| Crystal | Symmetry | System | Theory | Result |
|---|---|---|---|---|
| Au1 Pd1 | No. 141 | - | r²SCAN | volume 16 Å³/atom |
| Fe1 Mn1 Pd6 | No. 123 | (112) surface plane | RPBE | adsorption energy of H by RPBE -0.37 eV |